Simulation summary

W2SeS3 (Pm, No. 6), sulfur-on-tungsten antisite, site 1b at 0.49 0.5 1.0, in the growth that favours it most / r2SCAN+rVV10 with HSE06 band edges / formation energy with Fermi level in mid gap: 4.23 eV
CuAlTeSe (Cc, No. 9), CB electrons / r2SCAN with spin–orbit coupling / highest power factor over relaxation time (with a coefficient of at least 100 microvolt per K, 300 K): 1.5 ×10¹⁰ W/(m K² s)